First-principles data

crystal	symmetry	functional	net magnetic moment [μB per formula unit]
GeSbAsSe5	P-1	r2SCAN+rVV10	0.00
Heusler AlCo2Nb	-	LAK	2.0